Crystal  Space group  Case  Theory  Remark  Result
AgGa₃As₂Te₂  #115  -  r2SCAN  -  K0 58 GPa
Sc₂NiCu₃  #166  -  r2SCAN  -  absolute value of the nuclear quadrupole coupling constant of nickel 6.52 MHz; position of the highest-frequency peak in the nickel NQR spectrum 3.26 MHz; Cu-site Vzz -3.59 ×10²¹ V/m²; Cu-site field-gradient asymmetry parameter 0.02; absolute value of the nuclear quadrupole coupling constant of copper 19.1 MHz; position of the highest-frequency peak in the copper NQR spectrum 9.56 MHz
CoNi₄Pt₃  #12  -  r2SCAN + SOC  -  net spin magnetization 0.69 T
Hf₃ZrN  #221  -  BEEF-vdW  -  lowest ω_opt(Γ) (< 0 if imaginary) 113.9 1/cm
NiCrV₄O₁₂  #1  -  r2SCAN+U  -  effective mass of electrons at an angle of 7° to the crystallographic b axis 4.2 mₑ; electron effective mass at 16° from the normal to the bc plane 10 mₑ; electron effective mass perpendicular to the ab plane 48 mₑ
BaHf4S8  R-3m  -  rev-vdW-DF2  -  electronic DOS in a window of about ±0.4 eV centered on the Fermi energy 0.328 states/eV per atom
RbCu₂MoBr₈  #2  -  HSE06  -  calculated lowest direct bandgap 1.33 eV
Sr₄AsSe₂I  #10  -  HSE06  -  calculated bandgap energy 1.22 eV
Gd₄TiO₄Se₄  #12  -  r2SCAN  -  bulk modulus divided by modulus of rigidity 1.85; compressional wave velocity 4.43 km s⁻¹; vt 2.49 km s⁻¹; average sound speed v_avg 2.77 km s⁻¹; Debye characteristic temperature 305 K; minimum lattice contribution to the thermal conductivity 0.72 W/mK
InAl3N4  Cm  Mn on In's site  r2SCAN with HSE06 band edges  -  (2+/+) charge transition level above the VBM 0.84 eV; (2+/+) charge transition level below the CBM 2.66 eV; (+/0) charge transition level above the VBM 1.55 eV; (+/0) charge transition level below the CBM 1.95 eV; (0/-) charge transition level above the VBM 2.48 eV; (0/-) charge transition level below the CBM 1.03 eV
CaZnBiSb  #139  -  HSE06  -  enthalpy of formation -0.53 eV atom⁻¹
P63/mmc Zr(0001) on P4/nmm BiOCl(001)  -  -  r2SCAN+rVV10  -  shortest nearest-neighbour distance across the interface 2.61 Å; interfacial dipole -2.01 eV
AgMg₂AlTe₄  #121  (101) facet, a half-occupied layer of Ag termination above Te, from the bulk band edges  HSE06  -  surface electron affinity 3.24 eV
Ag₃SbS₄  #31  -  HSE06 + SOC  -  intrinsic electron or hole concentration at 900 K 2.6e+16 cm⁻³
Cd2Hg2SeS2Te  Pm  -  Stillinger-Weber (force field)  -  K0 55 GPa
gadolinium orthoferrite (GdFeO₃)  #62  -  LAK  -  G_iso 83.5 GPa; Young's modulus of a randomly oriented polycrystal 217 GPa; Poisson's ratio of a randomly oriented polycrystal 0.297; C11 273 GPa; C12 134 GPa; C13 127 GPa
BaTiPoO₆  #163  -  r2SCAN shifted to the HSE06 gap  -  E_onset (direct absorption, α = 1/μm) 3.03 eV; calculated blueshift of the absorption onset from the bandgap 0.21 eV; E_onset (direct absorption, α = 10/μm) 3.63 eV; 589 nm absorption coefficient due to k-conserving transitions 0.00 per μm; ideal PCE at 0.5 μm absorber thickness (direct transitions only) 4.3 %
ZrNb3O  P4/nmm  spin-orbit: if heavy  r2SCAN with the coupling to phonons  -  Sommerfeld coefficient γ (r2SCAN, SOC-corrected where applicable) 19.52 mJ/(mol K²)
MgFeSi₄O₁₀  #130  -  r2SCAN+U  -  average volume of magnesium atoms by Bader partitioning 5.2 Å3; average volume of iron atoms by Bader partitioning 14.1 Å3; average volume of silicon atoms by Bader partitioning 2.7 Å3; average volume of oxygen atoms by Bader partitioning 16.3 Å3
Tl3SbS3  R3m  As on S's site  r2SCAN+rVV10 with HSE06 band edges  further charges may be stable  unpaired electron count at charge +2 1; unpaired electron count at charge +1 0.00; unpaired electron count at charge -1 0.00
Mg₅Hg₂Se₃Te₄  #160  -  PET-OMat-S+D3(BJ) (machine-learned potential)  -  volume 30.5 Å³ per atom
C₁₂H₁₄Br₂N₂Zn  #15  -  r2SCAN+rVV10  -  enthalpy of formation -0.18 eV atom⁻¹
film of cubic SiGe (110) on cubic gallium phosphide (110)  -  -  r2SCAN+rVV10  -  separation work 2.61 J/m^2; smallest atom-to-atom distance between the two slabs 2.27 Å
Sr2PtZnN  P21/m  -  r2SCAN  metallic, and in good metals electrons carry most of the heat  bulk modulus divided by modulus of rigidity 2.54; compressional wave velocity 3.61 km s⁻¹; vt 1.83 km s⁻¹; average sound speed v_avg 2.05 km s⁻¹; Debye characteristic temperature 218 K; minimum lattice contribution to the thermal conductivity 0.51 W/mK